DFT results

Compound, Symmetry, System, Method, Remark, Result
CsBeAuS2, "Cmme, #67", -, r²SCAN+rVV10, -, quadrupole coupling size (Be) 0.112 MHz; highest NQR line (Be) 0.059 MHz; field gradient Vzz (S) 8.26 ×10²¹ V/m²; field gradient's asymmetry (S) 0.26; quadrupole coupling size (S) 13.9 MHz; highest NQR line (S) 7.00 MHz
Ba2CaAl2Ge2, "Immm, #71", -, r²SCAN, -, nearest neighbours (Al–Al) 2.49 Å; nearest neighbours (Al–Ge) 2.54 Å; nearest neighbours (Ba–Ge) 3.40 Å; nearest neighbours (Ca–Al) 3.47 Å
TlPb2Cl6, "P42/mnm, #136", -, r²SCAN+rVV10, -, calculated band gap with spin-orbit coupling 0.00 eV
Al2Si4O10(O2), "P-1, #2", at 300 K, r²SCAN+rVV10, -, median free path (heat carriers) 39 nm; median speed (heat carriers) 4.2 km/s; median lifetime (heat carriers) 7.7 ps
CsLaSn2O6, P4/mmm, -1% uniaxial strain along [001], GGA-PBEsol, doubtful, hole mass (harmonic mean over directions) 2.001 m_e
brookite TiO2, Pbca, "O vacancy, site 8c at 0.18 0.51 0.35, in the growth that favours it most", r²SCAN with HSE06 band edges, further charges may be stable, formation energy with Fermi level in mid gap -1.77 eV
film of hexagonal Ti (0001) on β-Mg2V2O7 (010), -, -, r²SCAN+rVV10, this method failed a lab check: work of separation, work of separation 3.76 J/m²
ScNaS2O8, C2/m, -, HSE, -, calculated band gap 6.11 eV